Crystal, Symmetry, Theory, Unit cell volume (160 atoms) [Å³]
cubic Lu3Ga3Cr2O12, #230, r2SCAN+U, 1805